1. KNaTa2O6 (space group Fm-3m): DFT-r2SCAN net magnetic moment per formula unit 0.00 μB